Computed values

formula  symmetry  method  result
La3IrPt2Zn3  No. 189  r²SCAN  ΔE_hull 10 meV/atom; atomisation energy per atom 4.72 eV/atom; DOS(EF) 0.60 per eV per atom; Sommerfeld constant without mass enhancement 12.87 mJ/(mol K²); calculated density 10.22 g/cm^3; ΔEf with SOC -0.843 eV/atom
VNi5Pd2  Pbam  r²SCAN  ΔE_hull 81 meV/atom; atomisation energy per atom 4.57 eV/atom; DOS(EF) 1.21 per eV per atom; Sommerfeld constant without mass enhancement 22.72 mJ/(mol K²); calculated density 9.72 g/cm^3
Cs2TeI  Cmcm  r2SCAN+rVV10  ΔE_hull 79 meV/atom; atomisation energy per atom 2.75 eV/atom; DOS(EF) 0.08 per eV per atom; Sommerfeld constant without mass enhancement 0.76 mJ/(mol K²); calculated density 4.71 g/cm^3; ΔEf with SOC -1.368 eV/atom
Rb3HgNp3S8  No. 12  r2SCAN+rVV10  ΔE_hull 58 meV/atom; atomisation energy per atom 4.41 eV/atom; DOS(EF) 0.30 per eV per atom; Sommerfeld constant without mass enhancement 10.6 mJ/(mol K²); calculated density 5.44 g/cm^3; ΔEf with SOC -1.554 eV/atom
Li4Pu3ZrSe8  R-3m  r²SCAN  ΔE_hull 28 meV/atom; atomisation energy per atom 4.31 eV/atom; DOS(EF) 0.70 per eV per atom; Sommerfeld constant without mass enhancement 26.6 mJ/(mol K²); calculated density 6.56 g/cm^3; ΔEf with SOC -1.675 eV/atom
In2BiSe  I41/amd  r2SCAN+rVV10  ΔE_hull 44 meV/atom; atomisation energy per atom 2.94 eV/atom; DOS(EF) 0.28 per eV per atom; Sommerfeld constant without mass enhancement 2.64 mJ/(mol K²); calculated density 7.85 g/cm^3; ΔEf with SOC -0.301 eV/atom
Ba2Au3Ga4Si  No. 115  r²SCAN  ΔE_hull 38 meV/atom; atomisation energy per atom 3.58 eV/atom; DOS(EF) 0.51 per eV per atom; Sommerfeld constant without mass enhancement 12.1 mJ/(mol K²); calculated density 8.66 g/cm^3; ΔEf with SOC -0.561 eV/atom
RhPt2Ag  No. 166  r²SCAN  ΔE_hull 50 meV/atom; atomisation energy per atom 4.92 eV/atom; DOS(EF) 1.11 per eV per atom; Sommerfeld constant without mass enhancement 10.48 mJ/(mol K²); calculated density 16.29 g/cm^3; ΔEf with SOC -0.004 eV/atom
LiDyGe  No. 189  r²SCAN  ΔE_hull 0.0 meV/atom; DOS(EF) 0.04 per eV per atom; Sommerfeld constant without mass enhancement 0.27 mJ/(mol K²); calculated density 6.62 g/cm^3
EuAu5Ga  No. 119  r²SCAN  ΔE_hull 5 meV/atom; atomisation energy per atom 3.63 eV/atom; DOS(EF) 0.41 per eV per atom; Sommerfeld constant without mass enhancement 6.79 mJ/(mol K²); calculated density 14.68 g/cm^3; ΔEf with SOC -0.471 eV/atom
BaRuIrAs2  No. 119  r²SCAN  ΔE_hull 0.0 meV/atom; atomisation energy per atom 5.06 eV/atom; DOS(EF) 0.43 per eV per atom; Sommerfeld constant without mass enhancement 5.00 mJ/(mol K²); calculated density 8.94 g/cm^3; ΔEf with SOC -0.806 eV/atom
Li2RhGe2  No. 166  r²SCAN  ΔE_hull 0.0 meV/atom; atomisation energy per atom 3.76 eV/atom; DOS(EF) 0.25 per eV per atom; Sommerfeld constant without mass enhancement 2.95 mJ/(mol K²); calculated density 6.38 g/cm^3
CaHf4N5  No. 166  r²SCAN  ΔE_hull 18 meV/atom; atomisation energy per atom 7.01 eV/atom; DOS(EF) 0.25 per eV per atom; Sommerfeld constant without mass enhancement 5.9 mJ/(mol K²); calculated density 11.31 g/cm^3; ΔEf with SOC -1.861 eV/atom
CuAuSb2  Amm2  r²SCAN  ΔE_hull 89 meV/atom; atomisation energy per atom 3.06 eV/atom; DOS(EF) 0.29 per eV per atom; Sommerfeld constant without mass enhancement 2.72 mJ/(mol K²); calculated density 9.00 g/cm^3; ΔEf with SOC 0.037 eV/atom
Sc5P4S  No. 87  r²SCAN  ΔE_hull 0.0 meV/atom; atomisation energy per atom 5.49 eV/atom; DOS(EF) 0.19 per eV per atom; Sommerfeld constant without mass enhancement 4.5 mJ/(mol K²); calculated density 3.40 g/cm^3
SrLa2In3  No. 123  r²SCAN  ΔE_hull 31 meV/atom; atomisation energy per atom 3.41 eV/atom; DOS(EF) 0.55 per eV per atom; Sommerfeld constant without mass enhancement 7.86 mJ/(mol K²); calculated density 6.17 g/cm^3